* FePbF<sub>6</sub> (Fm-3m): r²SCAN+rVV10 (remark: another spin order may be lower) net moment per formula unit 4.13 μB
* Rb<sub>2</sub>HgZn<sub>3</sub>F<sub>12</sub> (P2<sub>1</sub>/m): DFT (r2SCAN) magnetic moment per formula unit 2.00 μB
* MgGa<sub>2</sub> (Cmcm): DFT (r2SCAN) total spin moment 0.00 μB per formula unit
* Na<sub>2</sub>Li<sub>2</sub>PdH<sub>4</sub> (I4/mmm): DFT (r2SCAN) total magnetic moment 0.00 μB per formula unit
* RbNaMn2N2 (P4/nmm): DFT (r2SCAN) net moment 0.00 μB/formula unit
* ZnAl2GeP4 (P2221): r²SCAN+rVV10 net moment per formula unit 0.00 μB
* Cr2TaNbSe8 (Pm): DFT (LDA) (remark: another spin order may be lower) total magnetic moment 4.85 μB/formula unit
* alpha-CsCl: DFT (r2SCAN) net moment 0.00 μB/formula unit
* Be<sub>2</sub>SiO<sub>4</sub> (I-42d): DFT (r2SCAN) total magnetic moment per formula unit 0.00 μB
* Li2SrCl4 (Ama2): DFT (PBE) magnetic moment 0.00 μB per formula unit
* V16Cd8C11 (R-3m): DFT (PBEsol) net moment 0.00 μB/formula unit
* CrFeCoGaC (Pmmm): hybrid DFT (HSE06) (remark: another spin order may be lower) net magnetic moment 6.73 μB per formula unit